Computed values

Q: What does r2SCAN give for Hf3Ge3Si6N16 [P1]?
A: The unit cell volume is 343.9 Å³ and the number of atoms in the cell is 28.

Task: estimate the r2SCAN+rVV10 result for (H3O)ClO4 [P21/c].
Answer: unit cell volume (Z = 4) 351.0 Å³